First-principles data

Q: What does DFT-PBEsol give for BaMgSi [Pnma]?
A: The unit cell volume is 319.4 Å³, the number of atoms in the cell is 12 and the volume per atom is 26.62 Å³.

Task: estimate the DFT-HSE06 result for Nb3Ru [Fm-3m].
Answer: volume of the unit cell 262.0 Å³ and number of formula units Z 4

Task: estimate the HSE12s result for InGa5BN7 [R3m].
Answer: unit cell volume (hexagonal axes, 42 atoms) 463.0 Å³

Q: What does DFT-PBEsol give for LaYGa2Al2 [P-3m1]?
A: The cell volume is 133.1 Å³ and the number of atoms in the cell is 6.

Task: estimate the MACE-MPA-0 (machine-learned potential) result for LiPt [Pm-3m].
Answer: unit cell volume 25.70 Å³ and number of atoms in the cell 2

Task: estimate the DFT-PBEsol result for Ni3PtPd3Al [C2/c].
Answer: unit cell volume 415.4 Å³ and number of formula units Z 4

Q: What does DFT-HSE06 give for VWAs2 [Pmc2_1]?
A: The unit-cell volume is 123.7 Å³, the number of atoms in the cell is 8 and the volume per atom is 15.46 Å³.

Task: estimate the MACE-MPA-0 (machine-learned potential) result for YIn2N3 [P-3m1].
Answer: volume of the unit cell (6 atoms) 82.26 Å³ and volume per atom 13.71 Å³

Task: estimate the DFT-PBE result for C54 NbSi2 [Fddd].
Answer: cell volume V 355.3 Å³, number of atoms in the cell 24 and volume per atom 14.81 Å³

Task: estimate the SevenNet-0 (machine-learned potential) result for Mn4CrSi3 [I4/mcm].
Answer: cell volume V (32 atoms) 378.1 Å³ and volume per atom 11.82 Å³

Task: estimate the DFT-r2SCAN result for Pb4ZnF10 [Fmm2].
Answer: cell volume 932.4 Å³ and number of formula units Z 4

Task: estimate the DFT-r2SCAN result for Y3PdPt8 [R3m].
Answer: conventional cell volume (hexagonal axes) 653.0 Å³ and number of atoms in the cell 36

Task: estimate the WC result for ordered BaSe0.75S1.25 [P1].
Answer: volume of the conventional unit cell 359.8 Å³ and number of atoms in the cell 12

Q: What does DFT-r2SCAN give for Ag3NbSe4 [P-43m]?
A: The volume of the conventional unit cell is 238.7 Å³ and the number of formula units Z is 1.

Q: What does PET-OMat-S (machine-learned potential) give for SnGe5SeTe5 [Pm]?
A: The cell volume V (12 atoms) is 342.5 Å³.

Task: estimate the r²SCAN+rVV10 result for K3PaPu2S6 [C2/m].
Answer: unit cell volume (Z = 2) 643.0 Å³